Calculated properties

| Formula | Symmetry | Case | Method | Result |
|---|---|---|---|---|
| Cr₂CoIr | #123 | 193Ir nuclear gamma resonance (NGR) spectrum | r²SCAN | chemical isomer shift of Ir relative to iridium metal 1.54 mm/s |
| ordered Ga₀.₁₂₅Al₀.₈₇₅N | #8 | O_N center, Wyckoff position 4b at (0.15, 0.25, 0.17), most favourable chemical potential limit for the defect | r2SCAN with HSE06 band edges | E_f(q = +1, EF = E_VBM) -2.11 eV; E_f(q = -1, EF = E_VBM) 7.10 eV; E_f(q = -2, EF = E_VBM) 13.04 eV |